## amorphous LaAlO3, As on Al's site, mean over sites, Fermi level at the valence band's top, against black As and fcc Al
DFT (r2SCAN) results
remark: the same calculation in HSE06 failed its lab check; a learned potential made the glass
formation energy (charge +2): 2.19 eV
formation energy (charge +1): 4.35 eV
formation energy (charge 0): 5.07 eV
formation energy (charge -1): 8.45 eV

## amorphous TiO2, Cd at the Ti position (CdTi), site-mean value, ε_F = 0 at VBM, reference phases: cadmium (hcp), titanium (ω)
DFT (r2SCAN) results
remark: the same calculation in HSE06 failed its lab check; a learned potential made the glass
formation energy (charge 0): 7.91 eV
formation energy (charge -1): 9.51 eV
formation energy (charge -2): 10.11 eV

## θ-Al2O3, neutral O vacancy (VO) (on the site with bonds of Al 1.75, Al 1.75, Al 1.87 Å), charge state 0
RPA+ on r2SCAN's orbitals results
remark: this method missed its lab check
formation energy (against half a free O2 molecule): 6.75 eV

## amorphous SiO2, C on Si's site, mean over sites, Fermi level at the valence band's top, against graphite and Si
DFT (r2SCAN) results
remark: the same calculation in HSE06 failed its lab check; a learned potential made the glass
formation energy (charge +1): 6.77 eV
formation energy (charge 0): 6.84 eV
formation energy (charge -1): 13.01 eV
formation energy (charge -2): 18.52 eV